* Cu3O12Ta2Ti2 (Pn-3, cubic): r2SCAN+U conventional cell volume 412.3 Å³, number of formula units Z 2
* GdO4Ta (P2/c, monoclinic): PET-OMat-S (machine-learned potential) conventional cell volume 155.7 Å³, number of atoms in the cell 12
* BSeTa (R-3m, rhombohedral): r2SCAN+rVV10 conventional cell volume (hexagonal axes) 271.3 Å³, number of atoms in the cell 18
* LiInW2O6 (Fm-3m): LDA conventional cell volume (40 atoms) 471.7 Å³
* BGe (Iba2, orthorhombic): PET-OMAD-S (machine-learned potential) conventional cell volume 212.8 Å³, number of atoms in the cell 16
* F12K4Mn3Zn (Im-3m, cubic): PBE+U conventional cell volume 604.8 Å³, number of atoms in the cell 40
* CuF12Pb5 (Cmm2, orthorhombic): r²SCAN conventional cell volume 619.6 Å³, number of atoms in the cell 36
* Hf2Se7TeZr2 (Pm, monoclinic): MACE-MPA-0+D3(BJ) (machine-learned potential) conventional cell volume 299.8 Å³, number of atoms in the cell 12
* Cd3MnNaP3 (R3m, rhombohedral): r2SCAN+rVV10 conventional cell volume (hexagonal axes, Z = 6) 1030 Å³
* Ge3Hf5 (P63/mcm, hexagonal): r²SCAN conventional cell volume (16 atoms) 303.4 Å³
* alpha-As2Ni: r²SCAN conventional cell volume (Z = 8) 384.5 Å³
* B3FN2O (Cm, monoclinic): r2SCAN+rVV10 conventional cell volume 137.5 Å³, number of formula units Z 2
* C3V4 (R-3m, rhombohedral): r²SCAN conventional cell volume (hexagonal axes, 21 atoms) 204.1 Å³
* Al3C3Sc (P63/mmc, hexagonal): r2SCAN+rVV10 conventional cell volume 161.6 Å³, number of atoms in the cell 14
* Pb6SSe2Te3 (Pmm2, orthorhombic): PET-OMat-S (machine-learned potential) conventional cell volume (Z = 1) 389.2 Å³, volume per atom 32.43 Å³
* Au3CuIn2Sn6 (P-3m1, trigonal): r²SCAN conventional cell volume 291.2 Å³, number of formula units Z 1
* GaHfNbTi (P4mm, tetragonal): r2SCAN+SOC conventional cell volume 71.39 Å³, number of atoms in the cell 4, volume per atom 17.85 Å³
* cubic PdSe2: SevenNet-0 (machine-learned potential) conventional cell volume 243.2 Å³, number of formula units Z 4
* AgCuAlIn3 (I212121): HSE conventional cell volume 513.1 Å³, number of formula units Z 4, volume per atom 21.38 Å³
* AsSbTe3 (P-3m1, trigonal): rev-vdW-DF2 conventional cell volume (Z = 2) 309.5 Å³, volume per atom 30.95 Å³
* ZrNF (R-3m): r2SCAN+D4 conventional cell volume (hexagonal axes, Z = 6) 210.8 Å³, volume per atom 11.71 Å³
* D03 Fe3Ga (Fm-3m): r²SCAN conventional cell volume 194.6 Å³, number of atoms in the cell 16, volume per atom 12.16 Å³
* AlGa3SeTe3 (Cm, monoclinic): rev-vdW-DF2 conventional cell volume (16 atoms) 468.9 Å³
* AgCaNi2Zn2 (P-3m1, trigonal): HSE conventional cell volume 101.9 Å³, number of atoms in the cell 6, volume per atom 16.99 Å³